DFT results

Q: What does DFT (PBEsol) give for ThCoZn4 (Cmcm, No. 63)?
A: The unit cell volume (24 atoms) is 402.0 Å³.

Q: What does HSEsol+SOC give for NbPt4 (I4/m, No. 87)?
A: The volume of the unit cell is 151.0 Å³ and the number of atoms in the cell is 10.

Q: What does DFT (PBEsol) give for rutile VO2 (P42/mnm)?
A: The cell volume V (Z = 2) is 57.66 Å³.

Task: estimate the SevenNet-0 (machine-learned potential) result for CaLaIr2 (Fm-3m, No. 225).
Answer: unit-cell volume 347.4 Å³ and number of atoms in the cell 16

Q: What does DFT (PBEsol) give for Ba2BiInSe5 (Cmc21)?
A: The cell volume V (Z = 4) is 1067 Å³ and the volume per atom is 29.64 Å³.

Task: estimate the r2SCAN meta-GGA result for RbScS2 (R-3m, No. 166).
Answer: cell volume V (hexagonal axes, Z = 3) 292.2 Å³

Q: What does PET-OMAD-S (machine-learned potential) give for 3C-silicon carbide (F-43m, No. 216)?
A: The cell volume is 82.77 Å³, the number of atoms in the cell is 8 and the volume per atom is 10.35 Å³.

Q: What does TM give for InAl2BSb4 (P3m1, No. 156)?
A: The unit cell volume is 218.6 Å³ and the number of atoms in the cell is 8.